Crystal & Symmetry & System & Theory & Remark & Result \\
\hline
Ir$_2$La$_2$TiZr & #72 & - & r2SCAN & - & 400–700 nm absorption cross section per volume of a sphere in water in the small-particle limit 14 μm²/μm³; 700–1350 nm absorption cross section per volume of a sphere in water in the small-particle limit 6.2 μm²/μm³ \\
Sr6ZnGa & I4/mmm & - & r2SCAN & metallic, and in good metals electrons carry most of the heat & Pugh's ratio B/G 1.46; longitudinal sound velocity 3.24 km/s; transverse wave speed c$_T$ 1.94 km/s; mean sound speed 2.15 km/s; Debye temperature θ$_D$ 184 K; minimum lattice thermal conductivity 0.33 W/mK \\
AlCaNi$_4$ & #216 & same cell size and shape as CaMgNi$_4$ & PBEsol+DMFT & - & calculated VBM–CBM gap 0.00 eV \\
C8H16N2NiS2 & C2/c & - & r2SCAN+rVV10 shifted to the HSE06 gap & - & index of refraction at 589 nm for light polarized 3° from the c-axis 1.74; refractive index at 589 nm for light polarized along b 1.86; refractive index (589 nm, nearly ⊥ bc plane) 1.88 \\